DFT results

[MACE-MPA-0 (machine-learned potential)] NdBi2O4Br (space group P4/mmm, No. 123): volume of the unit cell (Z = 1) = 148.9 Å³
[SevenNet-l3i5 (machine-learned potential)] CrCS (space group Pmn21, No. 31) (remark: doubtful: it relaxed to a cell whose proportions differ from the given one's by over 8%): volume of the unit cell = 67.46 Å³, number of atoms in the cell = 6
[PBEsol] Ti2NbGa2 (space group P4/mbm, No. 127): volume of the unit cell = 159.9 Å³, number of formula units Z = 2
[r²SCAN] ZrPtP (space group P-6m2): volume of the unit cell = 51.03 Å³, number of atoms in the cell = 3, volume per atom = 17.01 Å³